Simulation summary

formula  system  theory  electronic specific heat coefficient [mJ/(mol K²)]
CsCl-type nickel monoaluminide (NiAl)  +4.5% shear deformation between [110] and [001]  PBEsol+DMFT  1.998